elemental ruthenium (Ru) by PBEsol (remark: without LO-TO splitting) => maximum zone-center phonon frequency (no LO-TO splitting) 267 cm^-1